{"compound": "Si₂Sb₂Te₃Se₃", "space_group": "P1", "method": "optB86b-vdW", "conventional cell volume [Å³]": 293.0, "number of atoms in the cell": 10}
{"compound": "SnHf₂O₆", "space_group": "C222", "method": "RPBE", "conventional cell volume [Å³]": 451.1, "number of atoms in the cell": 18}
{"compound": "La₆Co₂Pt", "space_group": "P3̄1m", "method": "r2SCAN meta-GGA", "conventional cell volume [Å³]": 298.9, "number of formula units Z": 1}
{"compound": "Ti₄Pt₂CN₂", "space_group": "P3̄m1", "method": "r2SCAN meta-GGA", "conventional cell volume [Å³]": 105.8, "number of formula units Z": 1}
{"compound": "SnHg3S4", "space_group": "P-43m", "method": "BLYP", "conventional cell volume (8 atoms) [Å³]": 246.0, "volume per atom [Å³]": 30.75}
{"compound": "Mg7Sn", "space_group": "Fm-3m", "method": "r2SCAN meta-GGA", "conventional cell volume (32 atoms) [Å³]": 723.5}
{"compound": "Cd6SSe4Te", "space_group": "C2", "method": "Stillinger-Weber (force field)", "conventional cell volume (24 atoms) [Å³]": 675.9}
{"compound": "AlY₂LuO₆", "space_group": "P3m1", "method": "AM05", "conventional cell volume (Z = 1) [Å³]": 121.0, "volume per atom [Å³]": 12.10}
{"compound": "HfTa₂N", "space_group": "I4/mmm", "method": "r2SCAN meta-GGA", "conventional cell volume [Å³]": 123.4, "number of formula units Z": 2, "volume per atom [Å³]": 15.42}
{"compound": "rock-salt LaN", "space_group": "Fm3̄m", "method": "DFT (PBEsol)", "conventional cell volume (8 atoms) [Å³]": 144.7}
{"compound": "LaAu₂Ge₂", "space_group": "I4/mmm", "method": "AM05", "conventional cell volume (Z = 2) [Å³]": 203.4, "volume per atom [Å³]": 20.34}
{"compound": "Mg2ZnCd3Se3Te3", "space_group": "Cm", "method": "DFT (PBEsol)", "conventional cell volume [Å³]": 706.8, "number of formula units Z": 2}
{"compound": "bcc Ge", "method": "SCAN", "conventional cell volume (2 atoms) [Å³]": 36.69}
{"compound": "Zr₄HfRu", "space_group": "P4/mmm", "method": "DFT-LDA", "conventional cell volume [Å³]": 118.4, "number of atoms in the cell": 6}
{"compound": "Ta2N", "space_group": "P-3m1", "method": "RPBE", "conventional cell volume (3 atoms) [Å³]": 41.27}
{"compound": "WHf₂S₄Se₂", "space_group": "P3m1", "method": "rev-vdW-DF2", "conventional cell volume (9 atoms) [Å³]": 197.7}
{"compound": "Rh₂MoO₆", "space_group": "P4₂/mnm", "method": "r2SCAN meta-GGA", "conventional cell volume (Z = 2) [Å³]": 192.8, "volume per atom [Å³]": 10.71}
{"compound": "TaCo₄Al₅", "space_group": "P4/mmm", "method": "SevenNet-0 (machine-learned potential)", "conventional cell volume [Å³]": 127.3, "number of atoms in the cell": 10}
{"compound": "Zn₂Hg₂SSe₃", "space_group": "P3m1", "method": "DFT (PBEsol)", "conventional cell volume [Å³]": 197.5, "number of formula units Z": 1}
{"compound": "Ca₃Ni₅In", "space_group": "Imma", "method": "r2SCAN meta-GGA", "conventional cell volume [Å³]": 599.4, "number of atoms in the cell": 36}
{"compound": "RbLaSi2Te2O12", "space_group": "P-3", "method": "r2SCAN+rVV10", "conventional cell volume [Å³]": 244.6, "number of formula units Z": 1}
{"compound": "InGaAlAs₃", "space_group": "P3m1", "method": "HSE06 hybrid DFT", "conventional cell volume [Å³]": 148.0, "number of formula units Z": 1}
{"compound": "Y₈PtZn₂", "space_group": "C2/m", "method": "r2SCAN meta-GGA", "conventional cell volume (22 atoms) [Å³]": 594.2, "volume per atom [Å³]": 27.01}
{"compound": "Hf2ZrSi2N5", "space_group": "I4/mmm", "method": "DFT (PBE)", "conventional cell volume [Å³]": 219.3, "number of atoms in the cell": 20, "volume per atom [Å³]": 10.96}
{"compound": "Li₃CdGe", "space_group": "R3m", "method": "r2SCAN+rVV10", "conventional cell volume (hexagonal axes) [Å³]": 242.7, "number of atoms in the cell": 15}
{"compound": "MgLaAgSn₂", "space_group": "I4̄m2", "method": "TPSS", "conventional cell volume (10 atoms) [Å³]": 253.4, "volume per atom [Å³]": 25.34}
{"compound": "LiAlGeSe₄", "space_group": "I4̄", "method": "r2SCAN+rVV10", "conventional cell volume (Z = 2) [Å³]": 337.1}
{"compound": "Zr₂Ni₂Zn", "space_group": "Immm", "method": "r2SCAN meta-GGA", "conventional cell volume [Å³]": 158.4, "number of atoms in the cell": 10, "volume per atom [Å³]": 15.84}
{"compound": "Sr₄MgZnSb₄", "space_group": "Cm", "method": "r2SCAN meta-GGA", "conventional cell volume (20 atoms) [Å³]": 667.8}
{"compound": "MoO₃·H₂O", "space_group": "Ama2", "method": "r2SCAN+D4", "conventional cell volume (28 atoms) [Å³]": 305.8, "volume per atom [Å³]": 10.92}
{"compound": "Na2RaSnSe4", "space_group": "I-42m", "method": "DFT (PBEsol)", "conventional cell volume [Å³]": 482.1, "number of atoms in the cell": 16}
{"compound": "W₄O₁₁I₂", "space_group": "C2/c", "method": "r2SCANh", "conventional cell volume [Å³]": 1180, "number of formula units Z": 4}